Computed values

compound  symmetry  case  functional  remark  result
LaY2MgO  P4/mmm  -  DFT-r2SCAN  -  closest Y–O contact distance 2.42 angstrom; closest La–O contact distance 2.56 angstrom; closest La–Mg contact distance 3.43 angstrom
dicalcium manganate  I4/mmm  -  DFT-r2SCAN  -  K0 160 GPa
Cu2 Hg1 Se4 Si1  I-42m  -  DFT (LDA)  -  lowest ω_opt(Γ) (< 0 if imaginary) 35.83 cm-1
potassium cobalt oxide K2CoO2  P21/c  -  DFT-HSE06  -  theoretical E_gap 3.6 eV
ordered In0.5Al0.5Te  I4/mcm  -  HSE06+SOC  -  intrinsic conductivity per unit relaxation time (σ/τ) at T = 300 K 0.045 ×10¹⁸ per Ω m s; intrinsic conductivity per unit relaxation time (σ/τ) at T = 600 K 0.68 ×10¹⁸ per Ω m s; intrinsic conductivity per unit relaxation time (σ/τ) at T = 900 K 2.1 ×10¹⁸ per Ω m s
In0.0625Al0.9375Sb/Al0.4375Ga0.5625Sb on GaSb(001)  -  -  HSE06+SOC  -  CBO (Al0.4375Ga0.5625Sb − In0.0625Al0.9375Sb) -0.0825 eV; VBO (In0.0625Al0.9375Sb − Al0.4375Ga0.5625Sb) -0.200 eV; theoretical bandgap of In0.0625Al0.9375Sb 1.40 eV; theoretical bandgap of Al0.4375Ga0.5625Sb 1.12 eV
TlMn3Br8  R-3m  -  r²SCAN+U+rVV10  -  electronic density of states at the Fermi level N(EF) 0.26 per eV per atom
potassium bromide (110)/copper gallium diselenide (110)  -  -  r²SCAN+rVV10  -  separation work 0.292 J m-2; d_min (film–substrate) 2.57 angstrom; interface dipole -1.95 eV
Ta-Nb-Ru compound Ta2NbRu3  Pmma  -  DFT-r2SCAN  -  C44 53.6 GPa; C55 95.5 GPa; C66 61.2 GPa
Fm-3m Au(100) on F-43m ZnTe(100), fit 2  -  -  r²SCAN+rVV10  -  d_min (film–substrate) 2.56 angstrom; interface dipole 0.562 eV
Ni-Rh-Cu compound Ni4Rh3Cu  I4/mmm  -  DFT-r2SCAN  -  ρλ product along the least favorable axis 13.0 ×10⁻¹⁶ Ω m²; current spin polarization 17 %
H1 Rh1 S2  Pmn21  -  rev-vdW-DF2  -  electron band mass 0.31 m0
lithium orthogermanate  Cmcm  mobile electrons  HSE06+SOC  -  maximum power factor per unit relaxation time (PF/τ) at 300 K 3.1 ×10¹⁰ W/(m K² s); maximum power factor per unit relaxation time (PF/τ) at 600 K 8.7 ×10¹⁰ W/(m K² s); maximum power factor per unit relaxation time (PF/τ) at 900 K 15 ×10¹⁰ W/(m K² s)
Ag3TaTe4  P-43m  -  r²SCAN+SOC  -  intrinsic electron or hole concentration at 900 K 6.2e+16 cm^-3
Cl12 Rh1 Sb1 Tl4  P4/mmm  121Sb Mössbauer spectroscopy  r²SCAN+rVV10  -  isomer shift (IS) at the Sb site relative to InSb 4.29 mm/s; signed quadrupole coupling constant (QCC) of Sb -1.41 mm/s; principal EFG component Vzz at the Sb site 3.21 ×10²¹ V/m²; EFG asymmetry (Sb) 0.00
Nb1 P2 Sb2 Ti3  P3m1  -  DFT-PBEsol  -  volume 18 Å^3/atom
rubidium gold iodide Rb3Au2I  I4/mmm  -  DFT-r2SCAN  -  enthalpy of formation -0.7 eV/atom
Al5 Ga1 N4 P2  P3m1  -  PET-OMAD-S (machine-learned potential)  -  lowest ω_opt(Γ) (< 0 if imaginary) 63.62 cm-1
nickel manganese sulfide NiMnS4  C2/m  -  r²SCAN+rVV10  without LO-TO splitting  ω_max(Γ) 377 cm-1
Ra2MgCaSe4  P2/m  on the lattice of Ba2MgCaSe4  DFT-r2SCAN  -  lowest ω_opt(Γ) (< 0 if imaginary) 45.03 cm-1; average ε∞ 5.409; mean long-wavelength refractive index 2.326
Hf-Pd-Pt compound Hf2PdPt3  Pmc21  -  DFT-r2SCAN  -  mean Hf Bader volume 12.0 Å³; mean Pd Bader volume 17.1 Å³; mean Pt Bader volume 19.9 Å³
Ba2ZrTiO6  Fm-3m  (210) surface, ending in half a plane of Ba2O2 over ZrTiO4  DFT-r2SCAN  -  surface energy γ 1.3 J m-2
Mn3O4  I41/amd  -  r²SCAN+U  -  shear modulus μ 50 GPa; Young modulus 133 GPa
B2 O1 Sc2  R-3m  spin-orbit: if heavy  DFT-r2SCAN  -  phonon-limited resistivity at 300 K along the most conductive direction (r2SCAN, with any spin-orbit correction) 14.48 uOhm cm; ρ_max/ρ_min over directions (r2SCAN, SOC-corrected where applicable) 1.24; electrical resistivity due to phonon scattering at 77 K in the Ziman approximation, using r2SCAN with any correction for spin-orbit interaction 0.48 uOhm cm; temperature coefficient of the phonon-limited resistivity at 300 K 0.515 % per K; Drude relaxation time at 300 K (r2SCAN, with any spin-orbit correction) 16.4 fs; r²SCAN intraband plasma frequency with spin-orbit coupling correction, if any 4.23 eV